First-principles data

Q: What does r2SCAN meta-GGA give for Sr3Y2Si3 [Pnma, no. 62]?
A: The conventional cell volume is 945.0 Å³ and the number of atoms in the cell is 32.

Task: estimate the PET-OMat-S (machine-learned potential) result for cubic perovskite CaSnO3.
Answer: conventional cell volume (Z = 1) 67.27 Å³

Q: What does PET-MAD-S 1.6 (machine-learned potential) give for ZrCu3 [P63/mmc, no. 194]?
A: The conventional cell volume is 114.9 Å³, the number of formula units Z is 2 and the volume per atom is 14.36 Å³.

Q: What does r2SCAN meta-GGA give for MnFe5Al6 [Cmmm]?
A: The conventional cell volume (Z = 2) is 311.0 Å³.

Q: What does r2SCAN+rVV10 give for MgIn2Se2S2 [R-3m, no. 166]?
A: The conventional cell volume (hexagonal axes, Z = 3) is 535.7 Å³.

Task: estimate the PET-OMAD-S (machine-learned potential) result for Hf4AlC3 [P63/mmc].
Answer: conventional cell volume 229.6 Å³, number of formula units Z 2 and volume per atom 14.35 Å³

Task: estimate the GFN1-xTB (tight binding) result for SiC [P-6m2].
Answer: conventional cell volume 63.90 Å³ and number of formula units Z 2

Q: What does r2SCAN meta-GGA give for Fe6Ga2B [P4/mmm, no. 123]?
A: The conventional cell volume is 105.6 Å³, the number of formula units Z is 1 and the volume per atom is 11.73 Å³.

Task: estimate the PET-OMat-S+D3(BJ) (machine-learned potential) result for Zn2Cl3Br [P3m1, no. 156].
Answer: conventional cell volume 133.5 Å³ and number of atoms in the cell 6

Task: estimate the DFT (PBE) result for CdZn4SSe4 [Imm2, no. 44].
Answer: conventional cell volume (20 atoms) 480.6 Å³

Q: What does BEEF-vdW give for Hf [Im-3m, no. 229]?
A: The conventional cell volume is 44.57 Å³ and the number of atoms in the cell is 2.

Q: What does DFT (PBEsol) give for DyAgSn [P63mc, no. 186]?
A: The conventional cell volume is 139.4 Å³ and the number of formula units Z is 2.